## Ca₃MgTe₄ in Pm3̄m
LDA results
remark: doubtful: it includes the strain energy of another functional's geometry
ΔE_mix vs. Fm3̄m CaTe and Fm3̄m MgTe: 30.25 meV atom⁻¹